orthorhombic BaSrRu$_{2}$O$_{6}$ [Imm2], uniaxially strained by +0.75% along [001] by PBEsol+DMFT => electronic heat capacity coefficient γ 70.71 mJ/(mol K²)
rhombohedral PdPbI$_{6}$ [R-3m], (0001)-plane biaxial strain: -0.75% by PBEsol+DMFT => electronic heat capacity coefficient γ 5.736 mJ/(mol K²)
La3RuSn [Pm-3m] by PBEsol+DMFT => electronic heat capacity coefficient γ 7.180 mJ/(mol K²)
orthorhombic WMoIrPt [Pmmm] by PBEsol+DMFT => electronic heat capacity coefficient γ 5.904 mJ/(mol K²)